DFT results

Crystal, Space group, Method, Result
HfWC, "P3m1, #156", r²SCAN, cell volume 41.94 Å³; number of atoms in the cell 3
Ta2Mo, "P4/mmm, #123", r2SCAN+SOC, unit cell volume 102.6 Å³; number of formula units Z 2; volume per atom 17.10 Å³